PET-OMat-S (machine-learned potential) gives monoclinic KNa2Au3C6 (potassium sodium gold carbide) (space group C2/m, monoclinic) a formation energy from the elements of 0.16 eV per atom.
r²SCAN gives Li2CuPS4 (space group Pc) (remark: doubtful) an effective mass of electrons of 1.18 m₀.
r²SCAN+rVV10 gives monoclinic C10H8Br2Cl2CuN2 (space group P21/c, monoclinic) a 300 K effective density of valence-band states N_V of 1.1e+21 cm^-3, a separation of the two highest valence bands in the VBM spin channel of 0.00 eV and a separation of the valence-band edges of the two spin channels of 0.71 eV.
r²SCAN+rVV10 predicts that amorphous Se0.42S0.37Ge0.21 (remark: a learned potential made the glass) has a material density of 3.378 g/cc, a Young's modulus E of 11.988 GPa, a mean coordination number of 2.420, a bond length (mean) of 2.286 angstrom and a ΔE_form of -0.127 eV per atom.